formula & space group & theory & result \\
\hline
IrCoMn$_{2}$ & I$\bar{4}$m2 & r2SCAN & ρλ along the worst axis 12.6 ×10⁻¹⁶ Ω m²; charge-current spin polarization P$_{j}$ 23 % \\
Ga$_{4}$Fe$_{2}$Zr$_{3}$ & C2/m & r2SCAN & ρλ along the worst axis 36.8 ×10⁻¹⁶ Ω m² \\
Mo$_{6}$V$_{3}$Ta$_{2}$ & C2/m & r2SCAN & ρλ along the worst axis 13.8 ×10⁻¹⁶ Ω m² \\
La3Ag2Ga7 & R-3m & r2SCAN & ρλ along the worst axis 30.4 ×10⁻¹⁶ Ω m² \\
Al$_{15}$AuCu$_{4}$La$_{5}$ & I4mm & r2SCAN & ρλ along the worst axis 30.4 ×10⁻¹⁶ Ω m² \\
Ga$_{5}$Pt$_{3}$Zr$_{2}$ & Cmc2$_{1}$ & r2SCAN & ρλ along the worst axis 66.3 ×10⁻¹⁶ Ω m² \\
Nb$_{8}$HfB$_{12}$ & Immm & r2SCAN & ρλ along the worst axis 20.4 ×10⁻¹⁶ Ω m² \\
CuPt$_{7}$Ca$_{2}$P$_{3}$ & I$\bar{4}$m2 & r2SCAN & ρλ along the worst axis 77.3 ×10⁻¹⁶ Ω m² \\
In$_{2}$Pd$_{4}$SrBa & P$\bar{6}$m2 & r2SCAN & ρλ along the worst axis 34.0 ×10⁻¹⁶ Ω m² \\
BaNiZn11 & C2/m & r2SCAN & ρλ along the worst axis 16.0 ×10⁻¹⁶ Ω m² \\
Pd$_{2}$RuLa$_{6}$ & P2$_{1}$/c & r2SCAN & ρλ along the worst axis 40.1 ×10⁻¹⁶ Ω m² \\
In$_{3}$Pd$_{2}$Y$_{2}$ & C2/m & r2SCAN & ρλ along the worst axis 18.8 ×10⁻¹⁶ Ω m² \\
ZnCuTi$_{2}$ & P4/mmm & r2SCAN & ρλ along the worst axis 30.4 ×10⁻¹⁶ Ω m² \\
AuPdYCa & Amm2 & r2SCAN & ρλ along the worst axis 21.8 ×10⁻¹⁶ Ω m² \\
ZrY$_{4}$Si$_{3}$ & P$\bar{3}$1m & r2SCAN & ρλ along the worst axis 44.6 ×10⁻¹⁶ Ω m²; charge-current spin polarization P$_{j}$ 1 % \\
SnGa$_{4}$Au$_{3}$Sr$_{2}$ & P$\bar{4}$m2 & r2SCAN & ρλ along the worst axis 29.0 ×10⁻¹⁶ Ω m² \\
PdNi$_{6}$Ca$_{3}$B$_{2}$ & R$\bar{3}$m & r2SCAN & ρλ along the worst axis 43.7 ×10⁻¹⁶ Ω m² \\
Sn$_{2}$Pt$_{2}$Sr & P4/nmm & r2SCAN & ρλ along the worst axis 48.5 ×10⁻¹⁶ Ω m² \\
AuSi & C2/m & r2SCAN & ρλ along the worst axis 141 ×10⁻¹⁶ Ω m² \\
PtMg$_{4}$Sr & Pmma & r2SCAN & ρλ along the worst axis 24.1 ×10⁻¹⁶ Ω m² \\
Ta$_{4}$CaS$_{8}$ & P6$_{3}$/mmc & r2SCAN & ρλ along the worst axis 540 ×10⁻¹⁶ Ω m² \\
Pd2Se3 & C2/m & r2SCAN & ρλ along the worst axis 36.8 ×10⁻¹⁶ Ω m² \\
Pd8Cu2Sn & C2/m & r2SCAN & ρλ along the worst axis 16.3 ×10⁻¹⁶ Ω m² \\
Pt$_{3}$Ni$_{3}$Cr$_{2}$ & Pmmm & r2SCAN & ρλ along the worst axis 11.8 ×10⁻¹⁶ Ω m²; charge-current spin polarization P$_{j}$ 45 % \\
RuNi$_{3}$Sc$_{4}$ & P4/mmm & r2SCAN & ρλ along the worst axis 11.8 ×10⁻¹⁶ Ω m² \\
Ti4V2Al3C3 & C2/c & r2SCAN & ρλ along the worst axis 23.2 ×10⁻¹⁶ Ω m² \\
Li3La3InSi2 & P-62m & r2SCAN & ρλ along the worst axis 82.6 ×10⁻¹⁶ Ω m² \\
Ag$_{4}$Mg$_{7}$Sr$_{3}$ & C2/m & r2SCAN & ρλ along the worst axis 25.6 ×10⁻¹⁶ Ω m² \\
Zr4FeRh3 & P4/mmm & r2SCAN & ρλ along the worst axis 61.9 ×10⁻¹⁶ Ω m² \\
SrPd4SnAs2 & P4/mmm & r2SCAN & ρλ along the worst axis 23.1 ×10⁻¹⁶ Ω m² \\
CeCuSn & P63/mmc & r2SCAN & ρλ along the worst axis 177 ×10⁻¹⁶ Ω m²; charge-current spin polarization P$_{j}$ 3 % \\
InZn$_{2}$PdLa & Imm2 & r2SCAN & ρλ along the worst axis 16.2 ×10⁻¹⁶ Ω m² \\